Simulation summary

Al5GaN6 (P31m) by DFT-PBEsol -> unit cell volume 127.5 Å³, number of atoms in the cell 12
Ge2OF5 (C2/m) by DFT-r2SCAN -> volume of the unit cell 364.5 Å³, number of formula units Z 4
BaCaCdSb2 (Cmc21) by DFT-HSE06 -> unit cell volume (20 atoms) 668.9 Å³
Ti4Ag9C3 (R-3m) by DFT-r2SCAN -> volume of the conventional unit cell (hexagonal axes, Z = 3) 720.5 Å³
Ir3Ge2 (P-3m1) by DFT-r2SCAN -> unit cell volume 76.60 Å³, number of atoms in the cell 5
Y3Rh2Au3 (P-62m) by MACE-MPA-0 (machine-learned potential) -> cell volume 169.4 Å³, number of formula units Z 1
Ba3(O2)4 (P-1) by DFT-r2SCAN -> conventional cell volume (11 atoms) 187.3 Å³, volume per atom 17.03 Å³
In2Ga2AlSb5 (C222_1) by DFT-r2SCAN -> volume of the unit cell 1257 Å³, number of formula units Z 4
Cd2Ge2Sb3P (C2) by r²SCAN+rVV10 -> unit-cell volume 457.4 Å³, number of formula units Z 2
Mg2NbN3 (C2/c) by DFT-r2SCAN -> unit cell volume 294.2 Å³, number of atoms in the cell 24
B5As2Sb3 (Imm2) by PET-OMat-S (machine-learned potential) -> cell volume V 331.1 Å³, number of atoms in the cell 20
Cu2BeGeSe4 (I-4) by r²SCAN+rVV10 -> unit cell volume (Z = 2) 319.8 Å³
BaCoNiP2 (I-4m2) by SevenNet-l3i5 (machine-learned potential) -> unit-cell volume (10 atoms) 183.2 Å³
W3MoS8 (Imm2) by GFN1-xTB (tight binding) -> unit cell volume 411.8 Å³, number of atoms in the cell 24, volume per atom 17.16 Å³
LiBeCl3 (Cmc21) by DFT-PBE -> conventional cell volume (Z = 4) 442.6 Å³, volume per atom 22.13 Å³
AgZrS2 (R3m) by DFT-r2SCAN -> unit-cell volume (hexagonal axes, 12 atoms) 233.9 Å³
YSc4Mg5 (P4/mmm) by DFT-r2SCAN -> unit cell volume 241.8 Å³, number of atoms in the cell 10
NbW3 (Cmmm) by DFT-PBEsol -> unit cell volume (8 atoms) 128.7 Å³
Ag3Al5 (Amm2) by DFT-r2SCAN -> cell volume (16 atoms) 262.2 Å³
Ag2PbTiO4 (I-4m2) by DFT-PBE -> unit cell volume (Z = 2) 229.7 Å³
In4AlAs2Sb3 (Cm) by DFT-PBEsol -> unit cell volume 616.8 Å³, number of atoms in the cell 20, volume per atom 30.84 Å³
Ni2B (I4/mcm) by DFT-r2SCAN -> volume of the unit cell 102.4 Å³, number of formula units Z 4, volume per atom 8.530 Å³
CdHg2S3 (Imm2) by Stillinger-Weber (force field) -> unit cell volume (12 atoms) 300.4 Å³
SrPtP (P6_3/mmc) by DFT-r2SCAN -> conventional cell volume (Z = 2) 131.9 Å³
Ta4AsSe (Pmma) by r²SCAN+rVV10 -> cell volume 218.0 Å³, number of formula units Z 2, volume per atom 18.17 Å³
Y8ZnC4 (C2/m) by DFT-r2SCAN -> volume of the unit cell 570.4 Å³, number of formula units Z 2, volume per atom 21.94 Å³
TiRu (R-3m) by PET-OMat-S (machine-learned potential) -> unit cell volume (hexagonal axes) 87.72 Å³, number of formula units Z 3
L21 Ni2HfAl by r²SCAN+D3 -> volume of the unit cell (Z = 4) 217.4 Å³, volume per atom 13.59 Å³
CaCl4 (P-1) by DFT-r2SCAN -> volume of the conventional unit cell 265.7 Å³, number of formula units Z 2
MnS (Cmc2_1) by DFT (LDA) -> cell volume V (8 atoms) 145.2 Å³, volume per atom 18.15 Å³
Si2Te3S (C2) by DFT (LDA) -> unit cell volume (12 atoms) 342.0 Å³
LaScZn4 (P6/mmm) by SOGGA11 -> cell volume V 129.9 Å³, number of formula units Z 1